intermetallic CrPd6Zn5 (Cmmm) was studied in DFT-r2SCAN, where its ρλ product along the least favorable axis equals 36.2 ×10⁻¹⁶ Ω m².
Ni2GeP (Pbcm) was studied in DFT-r2SCAN, where its ρλ product along the least favorable axis equals 12.7 ×10⁻¹⁶ Ω m².
TiMnGa2 (P4/mmm) was studied in DFT-r2SCAN, where its ρλ product along the least favorable axis equals 11.6 ×10⁻¹⁶ Ω m² and its degree of spin polarization of the current equals 11 %.
Ba2Ni5Zn12 (R-3m) was studied in DFT-r2SCAN, where its ρλ product along the least favorable axis equals 20.7 ×10⁻¹⁶ Ω m².
Within DFT-r2SCAN, intermetallic ZrAgGaAl (Pmmm) is found to have a ρλ product along the least favorable axis of 20.5 ×10⁻¹⁶ Ω m².
Tm3Ru2Ge3 (thulium ruthenium germanide) (Cmcm) was studied in DFT-r2SCAN, where its ρλ product along the least favorable axis equals 51.2 ×10⁻¹⁶ Ω m².
intermetallic MgCuGa (Pnma) was studied in DFT-r2SCAN, where its ρλ product along the least favorable axis equals 17.0 ×10⁻¹⁶ Ω m².
Within DFT-r2SCAN, PdSe2 (Pbcn) is found to have a ρλ product along the least favorable axis of 26.1 ×10⁻¹⁶ Ω m².